At the anisotropic Eliashberg theory in r2SCAN level, Cu3SiS4 [I-42m, tetragonal] shows a superconducting temperature by anisotropic Eliashberg theory in r2SCAN, with any correction for spin-orbit coupling of 0.3 K.
At the anisotropic Eliashberg theory in r2SCAN level, LiMg6 [P63/m, hexagonal] (spin-orbit: if heavy) shows a superconducting temperature by anisotropic Eliashberg theory in r2SCAN, with any correction for spin-orbit coupling of 0.0 K.
According to anisotropic Eliashberg theory in r2SCAN, Ti5NbC5 [C2/m, monoclinic] has a superconducting temperature by anisotropic Eliashberg theory in r2SCAN, with any correction for spin-orbit coupling of 0.0 K.
According to anisotropic Eliashberg theory in r2SCAN, La2ZnO2 [I4/mmm, tetragonal] has a superconducting temperature by anisotropic Eliashberg theory in r2SCAN, with any correction for spin-orbit coupling of 6.3 K.